Calculated properties

Q: What does MACE-MPA-0 (machine-learned potential) give for ordered Hf$_{0.5}$Zr$_{0.5}$PtPd$_{2}$ in P4/mmm?
A: The volume of the conventional unit cell is 130.7 Å³, the number of atoms in the cell is 8 and the volume per atom is 16.34 Å³.

Q: What does HSE give for RbCuMnS$_{2}$ in I-4m2?
A: The conventional cell volume is 223.7 Å³ and the number of formula units Z is 2.

Task: estimate the PET-OMat-S (machine-learned potential) result for CeY$_{3}$Rh$_{4}$P$_{4}$ in C2.
Answer: volume of the conventional unit cell 452.4 Å³, number of atoms in the cell 24 and volume per atom 18.85 Å³

Task: estimate the r2SCAN+D3(BJ)-ATM result for Ca$_{3}$SeC$_{3}$ in P-6m2.
Answer: unit cell volume (Z = 1) 131.2 Å³ and volume per atom 18.74 Å³

Q: What does GGA-PBEsol give for ordered Al$_{0.4}$In$_{0.6}$P$_{0.6}$Sb$_{0.4}$ in Cm?
A: The unit cell volume (20 atoms) is 531.7 Å³ and the volume per atom is 26.58 Å³.

Task: estimate the MACE-MPA-0 (machine-learned potential) result for IrNiCuAl$_{3}$ in P4mm.
Answer: unit-cell volume (6 atoms) 77.41 Å³

Task: estimate the r2SCAN+D3(BJ)-ATM result for ordered Sn$_{0.25}$Ge$_{0.75}$ in Pmm2.
Answer: volume of the unit cell 203.7 Å³ and number of atoms in the cell 8

Task: estimate the r²SCAN result for Ti$_{2}$CoZn in P4/mmm.
Answer: volume of the conventional unit cell (4 atoms) 56.08 Å³ and volume per atom 14.02 Å³

Q: What does r²SCAN give for Ba$_{2}$RuO$_{6}$ in Amm2?
A: The unit cell volume is 536.0 Å³ and the number of atoms in the cell is 36.

Q: What does r²SCAN give for AuPt$_{3}$ in Pmmm?
A: The unit cell volume is 63.23 Å³, the number of atoms in the cell is 4 and the volume per atom is 15.81 Å³.

Task: estimate the HSE result for MnCdTe$_{2}$ in P-4m2.
Answer: unit cell volume (Z = 1) 136.1 Å³

Task: estimate the r2SCANh result for BeZrN2 in P3m1.
Answer: unit cell volume 42.36 Å³, number of atoms in the cell 4 and volume per atom 10.59 Å³

Q: What does PET-OMat-S (machine-learned potential) give for TaMoN in P4/nmm?
A: The volume of the unit cell (Z = 2) is 75.17 Å³.

Q: What does r²SCAN give for Mg$_{2}$Zn$_{4}$S$_{3}$Se$_{3}$ in P2/m?
A: The unit cell volume (Z = 1) is 217.8 Å³.

Task: estimate the r2SCAN+D3(BJ) result for ThIrAl in P-62m.
Answer: unit-cell volume 183.2 Å³ and number of formula units Z 3

Task: estimate the SevenNet-0 (machine-learned potential) result for W$_{2}$TiHf$_{2}$N$_{5}$ in Imm2.
Answer: volume of the unit cell (Z = 2) 214.6 Å³

Q: What does GFN1-xTB (tight binding) give for zinc-blende SiC?
A: The unit-cell volume (Z = 4) is 90.17 Å³ and the volume per atom is 11.27 Å³.

Q: What does PET-MAD-S 1.6 (machine-learned potential) give for Hf$_{2}$CuAl in Fm-3m?
A: The cell volume is 281.5 Å³ and the number of formula units Z is 4.

Q: What does PET-OMat-S (machine-learned potential) give for Fe$_{7}$Co$_{4}$Ni$_{3}$ in P4/mmm?
A: The unit cell volume (14 atoms) is 160.3 Å³.

Q: What does GGA-PBEsol give for Nb$_{2}$WO$_{8}$ in Cm?
A: The volume of the conventional unit cell is 305.6 Å³ and the number of formula units Z is 2.

Q: What does r2SCAN+rVV10 give for C15 LaRu2 in Fd-3m?
A: The cell volume (24 atoms) is 447.8 Å³.

Q: What does r2SCAN+rVV10 give for Ag$_{3}$Hg$_{2}$In$_{3}$Te$_{8}$ in P-4?
A: The unit cell volume is 540.2 Å³ and the number of atoms in the cell is 16.

Q: What does r²SCAN give for Ba$_{2}$CaPt$_{4}$Bi$_{4}$ in Immm?
A: The unit cell volume (Z = 2) is 621.7 Å³.

Task: estimate the r²SCAN result for CsLi2Tl2ScF8 in P-3m1.
Answer: cell volume V (14 atoms) 232.0 Å³